crystal  space group  functional  result
monoclinic SrAg$_{2}$SiSe$_{2}$S$_{2}$  C2  DFT (r2SCAN)  elastic stiffness constant C$_{44}$ 17.7 GPa; elastic stiffness constant C$_{55}$ 19.8 GPa; elastic stiffness constant C$_{66}$ 20.3 GPa; elastic stiffness constant C$_{15}$ -12.4 GPa; elastic stiffness constant C$_{25}$ -5.3 GPa; elastic stiffness constant C$_{35}$ -11.0 GPa
monoclinic intermetallic Mg$_{2}$CuSn  P2$_{1}$/m  DFT (r2SCAN)  elastic stiffness constant C$_{11}$ 109 GPa; elastic stiffness constant C$_{12}$ 47.9 GPa; elastic stiffness constant C$_{13}$ 42.9 GPa; elastic stiffness constant C$_{22}$ 118 GPa; elastic stiffness constant C$_{23}$ 38.4 GPa; elastic stiffness constant C$_{33}$ 69.7 GPa